r2SCAN+U run on CsMn(HSO4)(SO4)·2H2O (P1) finished: unit cell volume (Z = 1) = 234.7 Å³, volume per atom = 12.35 Å³
PBEsol run on ScPd2Ag (P4/mmm) finished: cell volume V (Z = 1) = 63.33 Å³
r²SCAN run on NpTc2 (I41/amd) finished: volume of the conventional unit cell (12 atoms) = 217.2 Å³
r²SCAN run on Hf1 Si2 Ta2 (P4/mbm) finished: volume of the unit cell (Z = 2) = 162.2 Å³
PET-OMat-S (machine-learned potential) run on Cu1 O2 Ti1 (R-3m) finished: unit cell volume (hexagonal axes, 12 atoms) = 138.2 Å³
EAM (force field) run on fluorite-type platinum dialuminide (Fm-3m) finished: cell volume V = 202.7 Å³, number of formula units Z = 4, volume per atom = 16.89 Å³
r²SCAN run on Hf1 O8 Ti3 (C2/m) finished: unit cell volume = 262.1 Å³, number of formula units Z = 2
SevenNet-0 (machine-learned potential) run on Lu2 Mg1 Ni9 (R3m) finished: cell volume V (hexagonal axes, 36 atoms) = 484.8 Å³
PBEsol+D3 run on gallium arsenide (GaAs) finished: conventional cell volume (8 atoms) = 181.7 Å³
r2SCAN+U run on ZnNi4NbO8 (R3m) finished: unit-cell volume (hexagonal axes) = 448.6 Å³, number of atoms in the cell = 42, volume per atom = 10.68 Å³
PBEsol run on In1 La1 Ni2 (P63/mmc) finished: cell volume = 154.3 Å³, number of formula units Z = 2
PBEsol run on KAg2PO4 (I-42m) finished: volume of the conventional unit cell = 225.8 Å³, number of atoms in the cell = 16
HSE06 run on double perovskite Ca2InTaO6 finished: unit cell volume = 249.6 Å³, number of atoms in the cell = 20
SevenNet-0 (machine-learned potential) run on B3 Ga1 Sb4 (P3m1) finished: volume of the conventional unit cell (8 atoms) = 164.0 Å³
r²SCAN run on As2 Fe2 Na1 (I4/mmm) finished: unit cell volume (10 atoms) = 194.9 Å³
GFN1-xTB (tight binding) run on Al2 As2 In1 P1 (Cm) finished: unit cell volume = 275.6 Å³, number of atoms in the cell = 12, volume per atom = 22.96 Å³
PET-OMat-S (machine-learned potential) run on Mg1 Ni1 O2 (P4/mmm) finished: unit cell volume (4 atoms) = 38.10 Å³
PBE run on Co6 Fe6 Sc1 (C2/m) finished: volume of the unit cell = 313.8 Å³, number of formula units Z = 2
r2SCAN+U run on Ca1 O8 V4 (Cm) finished: cell volume V (26 atoms) = 290.9 Å³, volume per atom = 11.19 Å³
PET-OMat-S (machine-learned potential) run on Cr1 N4 Nb2 W1 (Amm2) finished: unit cell volume = 164.0 Å³, number of atoms in the cell = 16, volume per atom = 10.25 Å³
AM05 run on BaLaCu4 (P6/mmm) finished: conventional cell volume (6 atoms) = 130.8 Å³
vdW-DF-C09 run on Sr2ZnN2 (I4/mmm) finished: cell volume = 183.8 Å³, number of atoms in the cell = 10, volume per atom = 18.38 Å³
PBEsol run on Co5 Ir3 (Pmm2) finished: conventional cell volume = 94.26 Å³, number of formula units Z = 1
PBEsol run on Ge4S7Se (R3m) finished: cell volume (hexagonal axes) = 702.5 Å³, number of formula units Z = 3